{"compound": "MgTiIn₂", "space_group": "#123", "system": "gap: HSE06", "method": "r2SCAN, with independent particles", "thickness giving an optical density (OD) of 3 at a wavelength of 193 nm [nm]": 47, "index of refraction of the film at 193 nm": 0.62, "k_film(193 nm)": 2.45}
{"compound": "indium(I) sulfide", "space_group": "#63", "system": "-4.5% equibiaxial strain in (001)", "method": "GGA-PBEsol", "density of electronic states g(E) within roughly 0.2 eV on either side of the Fermi level [states/eV per atom]": 0.246, "elastic strain energy [meV/atom]": 47.96, "average in-plane stress (σxx + σyy)/2 (tensile > 0) [GPa]": -8.120}
{"compound": "Cs2MnReN4", "space_group": "Cmc21", "method": "r²SCAN", "E_form [eV/atom]": -0.4}
{"compound": "Cr₂TiW₂N₅", "space_group": "#156", "system": "neutral vacant W site (Va_W) (site 1 of 2), 40-site supercell, all Δμ = 0 relative to the elemental phases", "method": "HSE", "remark": "doubtful: it includes the strain energy of another functional's geometry", "formation enthalpy [eV]": -6.1}
{"compound": "wurtzite gallium nitride", "system": "vacancy–Be defect pair (Va_Ga–Be_Ga)", "method": "HSE", "remark": "Be_Ga–v_Ga(+2) can rearrange into a lower defect; the host may rearrange around Be_Ga–v_Ga(+2); Be_Ga–v_Ga can rearrange into a lower defect", "total magnetization for charge state q = +2 [Bohr magnetons]": 2}
{"compound": "amorphous Si87N13 at 2.555 g/cm³", "method": "r2SCAN+rVV10", "remark": "a learned potential made the glass", "Young's modulus [GPa]": 131, "mean bond distance [Å]": 2.230, "ΔE_form [eV/atom]": 0.0480, "P [GPa]": 1.9}
{"compound": "Zn₅Ga₂Al₄", "space_group": "#12", "method": "r²SCAN", "worst-axis ρ0λ [×10⁻¹⁶ Ω m²]": 15.5}
{"compound": "Bi₄As₂Se₃", "space_group": "#164", "system": "uniaxially strained by +0.75% along [11̄00]", "method": "r2SCAN+D3(BJ)", "elastic strain energy [meV/atom]": 0.382, "σ (uniaxial, tension positive) [GPa]": 0.600}
{"compound": "CsPtNpS₃", "space_group": "#63", "method": "r2SCAN+rVV10", "abs(m_spin) on Pt (SOC) [Bohr magnetons]": 0.22, "abs(m_spin) on Np (SOC) [Bohr magnetons]": 2.76, "total spin moment (SOC included) [μB per formula unit]": 2.42}
{"compound": "BaPdPt₂Ga₄", "space_group": "#166", "method": "r²SCAN", "perceptual lightness L*": 82, "CIELAB a*": -1, "colour coordinate b*": 25, "C*": 25}
{"compound": "SrPt₆B₂", "space_group": "#191", "method": "r²SCAN", "volume per atom [Å³/atom]": 17}
{"compound": "ordered LaSe₀.₇₅S₁.₂₅", "space_group": "#1", "method": "vdW-DF-cx", "remark": "doubtful: the gap is so narrow that the bands may be inverted", "hole effective mass mh* harmonically averaged over directions [m0]": 0.348}
{"compound": "CdGaF6", "space_group": "R-3", "method": "r²SCAN", "E_form [eV/atom]": -2.3}
{"compound": "Ti3V2CrN6", "space_group": "C2/m", "method": "GGA-PBEsol", "net magnetic moment μ [Bohr magnetons per atom]": 0.1}
{"compound": "Ba2Au6AlSi", "space_group": "Immm", "method": "r²SCAN", "mean atoms-in-molecules (AIM) charge on Ba [e]": 1.42, "mean atoms-in-molecules (AIM) charge on Au [e]": -0.95, "mean atoms-in-molecules (AIM) charge on Al [e]": 1.92, "mean atoms-in-molecules (AIM) charge on Si [e]": 0.96}
{"compound": "Ba₂Hf₂ZrO₈", "space_group": "#12", "method": "DSH", "theoretical band-gap energy [eV]": 7.0}
{"compound": "Ni₅RhIn₃Sn₃", "space_group": "#25", "method": "r²SCAN", "worst-axis ρ0λ [×10⁻¹⁶ Ω m²]": 36.4}
{"compound": "C4H5N3O2", "space_group": "P1", "system": "-2% uniaxial strain along [010]", "method": "rVV10", "hole effective mass mh* harmonically averaged over directions [m0]": 1.562, "elastic strain energy [meV/atom]": 0.536, "σ (uniaxial, tension positive) [GPa]": -0.940}
{"compound": "MgZrBi2", "space_group": "P4/mmm", "method": "r2SCAN+rVV10", "density of states at the Fermi level [per eV per atom]": 0.50}
{"compound": "CuZnPdO4", "space_group": "Imma", "method": "r²SCAN", "electron band mass [m0]": 0.46}
{"compound": "CaY₃In₂", "space_group": "#51", "method": "r²SCAN", "C44 [GPa]": 27.0, "C55 [GPa]": 37.1, "C66 [GPa]": 37.3}
{"compound": "Pt₅InBi", "space_group": "#123", "method": "r²SCAN", "worst-axis ρ0λ [×10⁻¹⁶ Ω m²]": 26.9}
{"compound": "zinc-blende gallium arsenide", "system": "Mg interstitial migration, q = +2", "method": "HSE", "3D migration energy barrier Em [eV]": 0.87}
{"compound": "Ag2CdSnBr6", "space_group": "R3", "method": "r2SCAN+rVV10", "ab-plane hole mass [m0]": 1.2, "hole effective mass along c [m0]": 0.95}